| formula | symmetry | theory | result |
|---|---|---|---|
| CsLi₂I₃ | P4̄m2 | r2SCAN+rVV10 | mean Bader basin volume V_Bader of Cs 39.1 Å3; mean Bader basin volume V_Bader of Li 4.2 Å3; mean Bader basin volume V_Bader of I 57.8 Å3 |
| Sc₄AsS₃ | Cmmm | r2SCAN meta-GGA | mean Bader basin volume V_Bader of Sc 10.8 Å3; mean Bader basin volume V_Bader of As 28.3 Å3; mean Bader basin volume V_Bader of S 25.2 Å3 |